DFT results

At the anisotropic Eliashberg theory in PBEsol level, 1T-Nb2CS2 (space group P-3m1, #164) shows a superconducting critical temperature Tc (anisotropic Migdal–Eliashberg) of 1.3 K. When Nb2CS2 (MXene) is measured, the superconducting temperature is 6.4 K (S-terminated MXene).
According to r2SCAN+rVV10, LaCo2B2 (space group I4/mmm) has a c-axis resistivity–mean free path product of 11.14 10⁻¹⁶ Ω m².